First-principles data

Calculations on TbWO4Br in P-1 with r2SCAN meta-GGA yield a stiffness coefficient c44 of 12.2 GPa, a stiffness coefficient c55 of 27.0 GPa, a stiffness coefficient c66 of 14.4 GPa, a stiffness coefficient c14 of -6.7 GPa, a stiffness coefficient c15 of 8.0 GPa and a stiffness coefficient c16 of 8.6 GPa. With r2SCAN meta-GGA, we obtain for Sc2WSi2 in P4/mbm a stiffness coefficient c11 of 309 GPa, a stiffness coefficient c12 of 88.4 GPa, a stiffness coefficient c13 of 80.5 GPa, a stiffness coefficient c33 of 189 GPa, a stiffness coefficient c44 of 110 GPa and a stiffness coefficient c66 of 112 GPa. Calculations on KSrAsO4·8H2O in I41md with r2SCAN meta-GGA yield a potassium phonon band centre of 133 cm⁻¹, a strontium phonon band centre of 128 cm⁻¹, a hydrogen phonon band centre of 1700 cm⁻¹, an arsenic phonon band centre of 319 cm⁻¹ and an oxygen phonon band centre of 388 cm⁻¹. Calculations on CdS(110) [F-43m] on LaCuOSe(102) [P4/nmm] with r2SCAN+rVV10 yield a work per unit area to separate the interface into two free surfaces of 0.814 J/m^2, a shortest distance across the interface of 2.26 Å and an interface dipole of 0.971 eV. With r2SCAN meta-GGA, we obtain for SrAs2S4 in P1 a density of 3.29 g/cm3 and a ΔE vs. competing phases of 51 meV atom⁻¹. With HSE06 + spin-orbit coupling, we obtain for TaSe3 in P21/m an undoped thermopower S at 300 K with relaxation time inversely proportional to the DOS of -55 μV/K, an undoped thermopower S at 600 K with relaxation time inversely proportional to the DOS of -66 μV/K and an undoped thermopower S at 900 K with relaxation time inversely proportional to the DOS of -79 μV/K. With r2SCAN meta-GGA, we obtain for W4Fe3 in P6/mmm a calculated E_g (with SOC) of 0.00 eV. With r2SCAN with HSE06 band edges, we obtain for an O atom occupying a N lattice site in ordered Sc0.25Al0.75N in Cm (position 2a, x/a = 0.56, y/b = 0, z/c = 0.25) (remark: further charges may be stable) an unpaired electron count at charge +1 of 0.00 and an unpaired electron count at charge 0 of 1. With r2SCAN+rVV10, we obtain for Fm-3m Ag(111) on R-3c Ga2O3(0001) a shortest distance across the interface of 2.59 Å and an interface dipole of -0.544 eV. With RPA, we obtain for celestine (SrSO4) in Pnma (on the r2SCAN structure) a formation energy per atom of -2.4 eV per atom. When it is measured, the formation enthalpy is -345.3 kcal/mol (celestite, 298 K). Calculations on BaBe2(BO3)F3 in P63 with r2SCAN meta-GGA yield an avg. Bader vol. (Ba) of 24.6 Å^3, an avg. Bader vol. (Be) of 1.3 Å^3, an avg. Bader vol. (B) of 1.5 Å^3, an avg. Bader vol. (O) of 14.6 Å^3 and an avg. Bader vol. (F) of 15.0 Å^3. Calculations on a F atom occupying an O lattice site in C6H6N4O3Pb in P-1 (on the 2i (0.21, 0.11, 0.02) site) with r2SCAN+rVV10 with HSE06 band edges yield a zero-phonon line energy E_ZPL for capture of a hole by the defect with charge 0 of 2.15 eV, a d_FC (hole capture, initial charge state 0) of 1.99 eV, an average phonon energy ⟨ħω⟩ for hole trapping at a defect of charge 0 of 80 meV, a lower bound to the Huang-Rhys S factor for hole capture at a centre in charge state 0 of 25.0 and a classical activation energy for non-radiative capture of a hole by the defect with charge 0 of 0.00 eV. Calculations on C11H15N3OS in P-1 with r2SCAN+rVV10 yield a m_e* (5° from [100]) of 1.6 m_e, a m_e* at 3° from c of 6.0 m_e and an electron effective mass at 2° from the normal to the ac plane of 30 m_e. With r2SCAN+rVV10, we obtain for Sr3IrO6 in R-3 a formation energy per atom of -2.3 eV per atom. Calculations on CaScSe2 in P4/nmm with DFT (PBEsol) yield a volume of 22 Å3/atom. With rVV10, we obtain for C4H2N10O7 in Pc (at 1.5 gigapascals) a harmonic mean of the directional hole effective masses of 2.874 m_e. With r2SCAN meta-GGA, we obtain for Y2CoNi in P21/m a calculated E_gap of 0.0 eV. Calculations on Cr2O5 in Pmmn with r2SCAN+U+rVV10 yield a m_e* of 5.20 m_e. With r2SCAN meta-GGA, we obtain for LaRuSn in Pnma a Drude plasma energy ħΩ_p of 3.27 eV, an RMS Fermi velocity of 3.85 ×10⁵ m/s, a product of resistivity and mean free path of 19.1 ×10⁻¹⁶ Ω m², a min. plasma freq. of 2.79 eV, a maximum Drude plasma frequency of 3.97 eV and a resistivity–mean free path product along the best axis of 12.4 ×10⁻¹⁶ Ω m². With r2SCAN+rVV10, we obtain for the Mössbauer hyperfine parameters of 119Sn in ordered Sn2SbTe0.5Se0.5 in Fmm2 an average isomer shift relative to CaSnO3 or SnO2 of 2.95 mm/s. With r2SCAN meta-GGA, we obtain for the (10-11) surface of RhPb in P6/mmm (ending in half a plane of Rh over Pb) an azimuthally averaged tensile surface stress of 0.9 N/m. Calculations on GdPd3B in Pm-3m with PBEsol+DMFT yield a quasi-particle mass in units of the bare band mass of 1.022. With r2SCAN meta-GGA, we obtain for KBaB5O9 in P21/c a formation energy per atom of -2.7 eV per atom. Calculations on V2WTe6 in C2/m with r2SCAN+rVV10 yield a formation energy per atom of -0.3 eV per atom. Calculations on the Mn interstitial in AlN with DD-RSH-CAM yield an emission bandwidth at 300 K for hole capture by a center of charge +1 of 0.63 eV. Calculations on Rb4Mg3SnCl12 in Im-3m with r2SCAN+rVV10 yield a Rb 4p orbital occupancy per atom of 6.0, an occupied Rb 4p band center relative to the valence band maximum of -9.91 eV, a Sn 5s orbital occupancy per atom of 1.9, an occupied Sn 5s band center relative to the valence band maximum of -4.19 eV, a Sn 5p orbital occupancy per atom of 1.4 and a Cl 3p orbital occupancy per atom of 5.7. Calculations on the AgCuAl2Te4(110) surface in I-4 (Te-terminated, with CuAlTe beneath, from the bulk band edges) with r2SCAN+rVV10 yield a valence band maximum below the vacuum level of 5.2 eV. Calculations on TaS4 in C2/c with r2SCAN + spin-orbit coupling (remark: The undoped crystal's own electrons and holes change the coefficient by 10 μV/K or more up to 10¹⁸ per cm³ at 600 K and up to 10¹⁹ at 900 K, and the second set's often at heavier doping and lower temperature too. Those values hang on the gap, and on giving electrons and holes the same relaxation time. r2SCAN usually makes a gap too narrow. HSE06 gives these bands a gap of 1.29 eV) yield an undoped thermopower S at 600 K with relaxation time inversely proportional to the DOS of -260 μV/K and an undoped thermopower S at 900 K with relaxation time inversely proportional to the DOS of -83 μV/K. With r2SCAN meta-GGA, we obtain for La5Au2Ge2 in Cmce a worst-axis resistivity scaling figure of merit ρ_0 × λ of 41.5 ×10⁻¹⁶ Ω m². Calculations on Be2Ge in Fm-3m with r2SCAN meta-GGA yield a volume of 13 Å3/atom. Calculations on langasite-type Ba3Ga3NbSi2O14 (600 K) with r2SCAN meta-GGA yield a wavenumber below which vibrational modes carry 50% of the heat current of 46 cm⁻¹ and a wavenumber below which vibrational modes carry 90% of the heat current of 192 cm⁻¹. With r2SCAN+U, we obtain for CrGeO4 in Cmmm a magnetic moment of 0.3 μB/atom.